Simulation summary

compound  symmetry  case  method  remark  initial state part of the shift [eV]
NiMnF₆  #148  nickel 2p core state, reference: NiAl, in space group 221  DFT-r2SCAN  -  -1.04
SrRu₂O₆  #162  ruthenium 3d core state, reference: ruthenium, in space group 194  DFT-r2SCAN  -  1.35
SrCu2O3  Cmmm  Cu 2p core level, reference: copper, in space group 225  DFT-r2SCAN  Divalent Cu's line probably comes out about 2 eV too low, so even the shift's sign may be wrong  -0.17